Calculations on KLuO2 (space group R-3m) with r2SCAN yield a conventional cell volume (hexagonal axes) of 182.5 Å³, a number of formula units Z of 3 and a volume per atom of 15.21 Å³. With r2SCAN, we obtain for alpha-PbO2-type SnO2 (space group Pbcn) a volume of the conventional unit cell (Z = 4) of 142.3 Å³ and a volume per atom of 11.86 Å³.